Calculated properties

Within PBE0, a defect pair of a substitutional Li impurity at the Ga site and a substitutional S impurity at the O site in β-gallium sesquioxide is found to have a metastable transition level above valence band (0/-1) of 2.93 eV and a metastable transition level above valence band (-1/-2) of 2.92 eV. A defect pair of an O self-interstitial and an O self-interstitial in HfZrO$_4$ (hafnium zirconate) [Pc] (modeled as an ordered alloy) was studied in DFT (r2SCAN) (remark: the host may rearrange around O_i–O_i(+4); O_i–O_i(+4) may not be converged), where its metastable transition level above valence band (+4/+3) equals 0.12 eV. A defect pair of a substitutional Sr impurity at the Hf site and F in an interstitial position in baddeleyite-type hafnium(IV) oxide was studied in hybrid DFT (HSE06) (remark: Sr_Hf–F_i(-1) can rearrange into a lower defect; the host may rearrange around Sr_Hf–F_i(-1); Sr_Hf–F_i can rearrange into a lower defect), where its metastable transition level above valence band (-1/-2) equals 2.60 eV and its metastable transition level below conduction band (-1/-2) equals 3.09 eV. Within DFT (r2SCAN), C on O's site next to interstitial H in monoclinic ZrO2 [P21/c] (remark: C_O–H_i(+7) may not be converged) is found to have a metastable transition level above valence band (+7/+6) of 2.11 eV.